Sn$_{2}$RbCl$_{5}$ in No. 140
functional: HSEsol
unit cell volume: 906.6 Å³
number of atoms in the cell: 32

Sr$_{4}$Cs$_{2}$Te$_{5}$ in No. 164
functional: r2SCAN+rVV10
unit cell volume: 449.9 Å³
number of atoms in the cell: 11
volume per atom: 40.90 Å³

barium hexafluoronickelate(IV) in No. 166
functional: DFT-r2SCAN
unit cell volume (hexagonal axes, 24 atoms): 323.2 Å³

Mg$_{3}$Pb$_{3}$SSe$_{5}$ in No. 156
functional: vdW-DF2
unit cell volume: 321.1 Å³
number of formula units Z: 1

Ir$_{3}$FeY$_{2}$P$_{4}$ in No. 115
functional: DFT-r2SCAN
unit cell volume: 159.7 Å³
number of atoms in the cell: 10
volume per atom: 15.97 Å³

CrBaF$_{6}$ in No. 166
functional: r2SCAN+rVV10
unit cell volume (hexagonal axes, 24 atoms): 326.9 Å³

Mg2Cd2ZnS5 in R3m
functional: MACE-MPA-0 (machine-learned potential)
unit cell volume (hexagonal axes, 30 atoms): 564.3 Å³

yttrium orthoscandate in No. 74
functional: DFT (LDA)
unit cell volume: 239.4 Å³
number of atoms in the cell: 20
volume per atom: 11.97 Å³

Pb$_{3}$AgO$_{6}$ in No. 12
functional: DFT-r2SCAN
unit cell volume (Z = 2): 389.4 Å³

BiRbS$_{2}$ in No. 160
functional: r2SCAN+rVV10
unit cell volume (hexagonal axes): 341.2 Å³
number of formula units Z: 3

Li2Ti2WOF14 in C2
functional: r2SCAN+rVV10
unit cell volume (80 atoms): 959.2 Å³

InSrClBr$_{2}$ in No. 11
functional: PET-OMAD-S (machine-learned potential)
unit cell volume (Z = 2): 326.8 Å³

Zn2Hf2BiSb in Imma
functional: DFT-HSE06
unit cell volume (24 atoms): 523.4 Å³

Sn$_{3}$PdBa$_{2}$ in No. 69
functional: DFT-r2SCAN
unit cell volume: 1594 Å³
number of formula units Z: 8

NaCoAl4 in Pmma
functional: DFT-r2SCAN
unit cell volume (12 atoms): 203.8 Å³

Ta$_{2}$LaO$_{6}$ in No. 15
functional: DFT-r2SCAN
unit cell volume (36 atoms): 491.8 Å³